{"compound": "ReO3-type MoO₃", "space_group": "No. 221", "method": "DFT (PBE)", "unit-cell volume (Z = 1) [Å³]": 55.70}
{"compound": "tetragonal CdSiP₂", "space_group": "No. 122", "method": "HSE06+D3", "unit-cell volume (16 atoms) [Å³]": 327.5, "volume per atom [Å³]": 20.47}